Computed values

With DFT (r2SCAN), we obtain for amorphous NiTiZr alloy (atomic ratio Ni:Ti:Zr = 54:27:19) (remark: a learned potential made the glass; this method failed its lab check) a thermal conductivity (electron + phonon) at 100 K of 1.85 W/m·K, a thermal conductivity (electron + phonon) at 150 K of 2.61 W/m·K, a thermal conductivity (electron + phonon) at 200 K of 3.32 W/m·K, a thermal conductivity (electron + phonon) at 250 K of 4.01 W/m·K, a thermal conductivity (electron + phonon) at 400 K of 6.06 W/m·K and a thermal conductivity (electron + phonon) at 500 K of 7.43 W/m·K.